Q: What does DFT-r2SCAN give for Ag<sub>2</sub>Te<sub>2</sub>O<sub>7</sub> in Imma, #74?
A: The unit cell volume (Z = 4) is 563.9 Å³.